BaTi2O5(001) [C2]/Bi2TeO6(111) [Cmce] interface by r2SCAN+rVV10 with HSE06 band edges -> valence band step from Bi2TeO6 to BaTi2O5 0.58 eV, conduction band step from Bi2TeO6 to BaTi2O5 1.19 eV
Zr5Cu3 [No. 123] by r2SCAN meta-GGA -> heat of formation -0.12 eV per atom